DFT results

HP-KB3O5
functional: DFT-r2SCAN
per-axis rms displacement of K atoms from equilibrium at 298 K: 0.137 angstrom
per-axis rms displacement of B atoms from equilibrium at 298 K: 0.075 angstrom
per-axis rms displacement of O atoms from equilibrium at 298 K: 0.086 angstrom